First-principles data

cubic Ba1 Hf1 O6 Sn1 Sr1 [F-43m], recoil-free γ-ray resonance absorption by tin-119 by r2SCAN → Sn isomer shift δ (vs. CaSnO3 or SnO2) 0.01 mm/s, QS(Sn) 0.00 mm/s
film of Cu(110) on GdScO3(100) by r2SCAN+rVV10 with HSE06 band edges (remark: this method failed a lab check: a barrier's change between two metals on one substrate; 4f levels left out) → n-SBH 2.71 eV, p-SBH 3.57 eV